Compound, Space group, Case, Functional, Remark, Result
Zr2SbP, P63/mmc, "(11-20) surface, 9.5 Å film", r2SCAN+SOC, -, mean density of states in a window of roughly ±0.2 eV centred on EF 0.417 states/eV per atom
Sn3TeS2Se3, P3m1, fixed Pt3TeS2Se3 cell, HSE06+D3(BJ), doubtful: it relaxed to a cell whose proportions differ from the given one's by over 8%, mean density of states in a window of roughly ±0.2 eV centred on EF 0.148 states/eV per atom
palladium copper boride Pd6Cu2B, Fm-3m, (001) in-plane biaxial strain of +1%, GGA-PBEsol, -, mean density of states in a window of roughly ±0.2 eV centred on EF 0.643 states/eV per atom; average in-plane stress (tensile positive) 1.401 GPa
Ba3GeN, Pm-3m, -, LDA, -, mean density of states in a window of roughly ±0.2 eV centred on EF 1.360 states/eV per atom